PET-OMat-S (machine-learned potential) gives diamond (carbon) (under uniaxial strain of -1% in the [110] direction) a strain energy E<sub>s</sub> of 2.092 meV/atom and a tension-positive uniaxial stress of -11.55 GPa.
rVV10 gives C6H12N2PdS4 (P-1) (at 6 GPa) a calculated min. direct gap of 2.018 eV.
hybrid DFT (HSE06) predicts that Mg<sub>2</sub>Pd<sub>3</sub>As (R-3m, no. 166) has a volume per atom of 16.7 Å^3/atom.
DFT (r2SCAN) predicts that the (110) surface of Hg<sub>2</sub>GeSiP<sub>4</sub> (I-4, no. 82) (top layer P, then HgSi, from the bulk band edges) has a surface ionization potential (IP) of 5.28 eV.
DFT (r2SCAN) predicts that Rb2Rh2US6 (C2/m) has a calculated E<sub>g</sub>^dir of 0.38 eV and a calculated E<sub>g</sub>^SOC of 0.27 eV.
r2SCAN+rVV10 predicts that Cs4RuO4 (C2/m) (at 300 K) has a lattice thermal conductivity along the a axis of 0.75 W/mK, a b-direction phonon thermal conductivity k<sub>ph</sub> of 1.1 W/mK and a κ<sub>lat</sub> (c axis) of 0.87 W/mK.
DFT (r2SCAN) predicts that Hg<sub>2</sub>BeTe<sub>3</sub> (Cmc2<sub>1</sub>, no. 36) has an E<sub>f</sub> of -0.27 eV per atom.
DFT (r2SCAN) predicts that RbTaTeO<sub>6</sub> (Imma, no. 74) has an electron effective mass m* of 0.68 mₑ.
hybrid DFT (HSE06) gives beta-iron disilicide a calculated electronic band gap of 1.60 eV. Measurements on FeSi2 (Cmce) find a band gap of 0.85 eV (β, direct, approximate).
r2SCAN+rVV10 predicts that Tl<sub>5</sub>PS<sub>4</sub>F<sub>2</sub> (Amm2, no. 38) has an energy above the convex hull of 66 meV/atom, an atomization energy per atom of 3.36 eV per atom, a density ρ of 6.75 g/cc and a SOC-corrected formation energy of -0.844 eV per atom.
r2SCAN+U gives La4Co3FeO12 (P-1) an effective hole mass along the crystallographic c axis of 0.57 mₑ, a hole effective mass m<sub>h</sub>* at 5° to the [1−10] axis of 1.4 mₑ and a hole effective mass m<sub>h</sub>* at 6° to the [110] axis of 1.9 mₑ.
DFT (PBEsol) gives a slab model of the (10-10) surface of WTi<sub>2</sub>O<sub>6</sub> (around 13 Å in thickness, indices relative to the ordered structure's axes, outermost Ti exchanged for Mo) a net spin moment of 0.01 Bohr magnetons per atom.
DFT (r2SCAN) predicts that ScHf<sub>2</sub>Co<sub>3</sub> (P-3m1, no. 164) has a V<sub>zz</sub>(Sc) of 0.08 ×10²¹ V/m², an EFG asymmetry parameter η at the Sc site of 0.00, an absolute value of eQV_zz/h at the scandium nucleus of 0.405 MHz and a position of the highest-frequency peak in the scandium NQR spectrum of 0.087 MHz.
DFT (r2SCAN) gives VAs (I41md) a worst-axis ρ<sub>0λ</sub> of 192 ×10⁻¹⁶ Ω m².
r2SCAN+rVV10 with HSE06 band edges gives H<sub>i</sub> in Ge<sub>4</sub>Se<sub>9</sub> (Pca2<sub>1</sub>, no. 29) (under the most favorable growth conditions for the defect) a formation energy at the VBM for charge state +1 of 0.28 eV, a formation energy at the VBM for charge state 0 of 2.01 eV and a formation energy at the VBM for charge state -1 of 3.04 eV.
DFT (r2SCAN) predicts that YBi<sub>2</sub>Cu<sub>2</sub>O<sub>4</sub>Se<sub>2</sub> (I4/mmm, no. 139) has a V<sub>zz</sub>(Y) of -2.29 ×10²¹ V/m², an EFG asymmetry parameter η at the Y site of 0.00, a V<sub>zz</sub>(Bi) of -24.3 ×10²¹ V/m², an EFG asymmetry parameter η at the Bi site of 0.00, an absolute value of eQV_zz/h at the bismuth nucleus of 248 MHz and a position of the highest-frequency peak in the bismuth NQR spectrum of 41.4 MHz.